First-principles data

compound & space group & functional & Frohlich coupling (hole) & Frohlich coupling (electron) \\
\hline
zinc titanium oxide ZnTiO3 & No. 36 & DFT-r2SCAN & 3.7 & 5.2 \\
orthorhombic perovskite TiBaO3 & - & DFT-r2SCAN & 3.6 & 2.5 \\
orthorhombic ZrSrO3 & No. 62 & DFT-r2SCAN & 7.5 & 2.6 \\